First-principles data

HSE06 gives K on Sn's site next to N on O's site in α-SnO [P4/nmm] a binding energy of the complex (energy released on pairing) for K_Sn^{1-} + N_O^{1-} ⇌ (K_Sn–N_O)^{2-} of -0.84 eV.

PBEsol predicts that PbMn2Cl6 [P-31m] (-1% uniaxial strain along [0001]) has a calculated band gap of 1.68 eV.